First-principles data

r2SCAN predicts that Ni3As [I-4, no. 82] has a ρλ figure of merit along the worst transport axis of 32.2 ×10⁻¹⁶ Ω m².

r2SCAN gives Yb5Pb3 [P63/mcm, no. 193] a ρλ figure of merit along the worst transport axis of 51.5 ×10⁻¹⁶ Ω m² and a spin polarization of the current of 18 %.

r2SCAN gives Sr2Ni3PdGe4 [P-4m2, no. 115] a ρλ figure of merit along the worst transport axis of 33.9 ×10⁻¹⁶ Ω m².

r²SCAN+rVV10 predicts that BaAgSn2Se6 [C2/c, no. 15] has a ρλ figure of merit along the worst transport axis of 150 ×10⁻¹⁶ Ω m².

r²SCAN+rVV10 gives La2IrS [R-3m, no. 166] a ρλ figure of merit along the worst transport axis of 21.0 ×10⁻¹⁶ Ω m².

r²SCAN+rVV10 gives InTe [P63/mmc, no. 194] a ρλ figure of merit along the worst transport axis of 26.3 ×10⁻¹⁶ Ω m².

r2SCAN predicts that CaRu2Si2 [Fddd, no. 70] has a ρλ figure of merit along the worst transport axis of 124 ×10⁻¹⁶ Ω m².

r2SCAN predicts that SrPt6Al12 [R-3m, no. 166] has a ρλ figure of merit along the worst transport axis of 97.0 ×10⁻¹⁶ Ω m².

r²SCAN+rVV10 predicts that Sc6SnTe5 [C2/m] has a ρλ figure of merit along the worst transport axis of 20.4 ×10⁻¹⁶ Ω m².

r2SCAN gives Sr12Au5In [Immm, no. 71] a ρλ figure of merit along the worst transport axis of 62.0 ×10⁻¹⁶ Ω m².

r2SCAN predicts that Mn3Al [Pmmm, no. 47] has a ρλ figure of merit along the worst transport axis of 65.9 ×10⁻¹⁶ Ω m².

r2SCAN predicts that ScZr2 [Cmcm] has a ρλ figure of merit along the worst transport axis of 18.6 ×10⁻¹⁶ Ω m².